DFT results

r²SCAN run on ScPtGaGe (space group Cmc2₁, orthorhombic) finished: resistivity–mean free path product along the worst axis = 24.0 ×10⁻¹⁶ Ω m²
r²SCAN run on Au₈ZnAl₂ (space group C2/m, monoclinic) finished: resistivity–mean free path product along the worst axis = 18.0 ×10⁻¹⁶ Ω m²
r²SCAN run on Ti6Zn5Ga (space group Cmmm) finished: resistivity–mean free path product along the worst axis = 22.0 ×10⁻¹⁶ Ω m², spin polarisation of the current = 3 %
r2SCAN+rVV10 run on AgAuTe2S2 (space group P2/c) finished: resistivity–mean free path product along the worst axis = 509 ×10⁻¹⁶ Ω m²